Computed values

With GGA-PBEsol, we obtain for Pb₂Pt₅Hf (I4/mmm) a unit-cell volume of 287.4 Å³ and a number of formula units Z of 2.

With DFT-LDA, we obtain for Ge₆S₅Se (C2/m) a unit-cell volume of 454.4 Å³ and a number of atoms in the cell of 24.

Calculations on CrAuTe₂ (R-3m) with r²SCAN yield a unit-cell volume (hexagonal axes) of 340.9 Å³, a number of formula units Z of 3 and a volume per atom of 28.41 Å³.

With GGA-PBE, we obtain for NiSb (Fm-3m) a unit-cell volume (8 atoms) of 145.2 Å³.

Calculations on Na2CdSnSe4 (C2/m) with DFT-LDA yield a unit-cell volume (Z = 2) of 369.3 Å³.

Calculations on Ni₂Ti₆N (C2/m) with r²SCAN yield a unit-cell volume (18 atoms) of 252.2 Å³.

With GGA-PBE, we obtain for CuAu-ordered GaInSb₂ a unit-cell volume of 132.8 Å³ and a number of formula units Z of 1.

With r²SCAN, we obtain for PbCl2 (Fm-3m) a unit-cell volume of 342.0 Å³ and a number of formula units Z of 4.

Calculations on CSiO₄ (I-4) with PBE+U yield a unit-cell volume (Z = 2) of 125.0 Å³.

Calculations on NbHfTiC₃ (Imm2) with mBEEF yield a unit-cell volume (12 atoms) of 133.4 Å³.

With PET-OMAD-S+D3(BJ) (machine-learned potential), we obtain for InLuN₂ (I4₁/amd) a unit-cell volume of 198.5 Å³, a number of atoms in the cell of 16 and a volume per atom of 12.40 Å³.

With SCAN+rVV10, we obtain for Ga₄SiO₄ (I-4) a unit-cell volume of 277.2 Å³ and a number of atoms in the cell of 18.

With PET-OMat-S (machine-learned potential), we obtain for MoRh (P4/mmm) a unit-cell volume (Z = 1) of 29.47 Å³.

With PW91, we obtain for MoNbTa (P3m1) a unit-cell volume of 51.76 Å³, a number of atoms in the cell of 3 and a volume per atom of 17.25 Å³.

Calculations on Ru₅Co (Amm2) with PET-OMat-S (machine-learned potential) yield a unit-cell volume of 159.3 Å³, a number of atoms in the cell of 12 and a volume per atom of 13.27 Å³.

Calculations on one-dimensional long-period superstructure Cu₃Pd (P4/mmm) with PET-MAD-S 1.6 (machine-learned potential) yield a unit-cell volume of 346.4 Å³ and a number of formula units Z of 7.

With r²SCAN, we obtain for Fe₁₇Er₂H (R-3m) a unit-cell volume (hexagonal axes, 60 atoms) of 777.6 Å³.

With PBE0, we obtain for SiO₂ (I-4m2) a unit-cell volume of 625.8 Å³ and a number of atoms in the cell of 30.

With r²SCAN, we obtain for Zn8Te7S (F-43m) a unit-cell volume of 1752 Å³ and a number of atoms in the cell of 64.

With AM05, we obtain for GeVCSn (P3m1) (remark: not the ground state) a unit-cell volume (Z = 1) of 71.24 Å³ and a volume per atom of 17.81 Å³.

With r²SCAN, we obtain for TaTiW2 (Fm-3m) a unit-cell volume (16 atoms) of 262.8 Å³.

With DFT-LDA, we obtain for wurtzite HgTe a unit-cell volume of 134.5 Å³, a number of atoms in the cell of 4 and a volume per atom of 33.63 Å³.

Calculations on RuCaSi₂ (P4/mmm) with PET-OMAD-S (machine-learned potential) yield a unit-cell volume (4 atoms) of 63.86 Å³.

Calculations on Al₄NiPt₂Co (Amm2) with GGA-PBEsol yield a unit-cell volume of 208.3 Å³ and a number of formula units Z of 2.